Computed values

ordered Zr0.5Ti0.5O2 [Pmn21] | r2SCAN | cell volume (12 atoms): 227.2 Å³
Al3P2As [Imm2] | PBEsol | unit cell volume (12 atoms): 254.5 Å³